crystal & functional & remark & result \\
\hline
LaCd(100)/TaON(111) interface & r2SCAN+rVV10 & this method failed a lab check: work of separation & ideal work of separation (W$_{sep}$) 2.38 J/m^2 \\
R-3c ScBO3(10-14) on P41212 TeO2(100) & r2SCAN+rVV10 & - & ideal work of separation (W$_{sep}$) 0.805 J/m^2; minimum atom–atom distance between film and substrate 2.16 Å; interface dipole 1.34 eV \\
Fm-3m Au(100) on P-1 In4Sn3O12(001) & r2SCAN+rVV10 & this method failed a lab check: work of separation & ideal work of separation (W$_{sep}$) 1.12 J/m^2 \\
Fm-3m VN(100) on P-4m2 InGaP2(001) [zincblende (100)] & r2SCAN+rVV10 & this method failed a lab check: work of separation & ideal work of separation (W$_{sep}$) 1.06 J/m^2 \\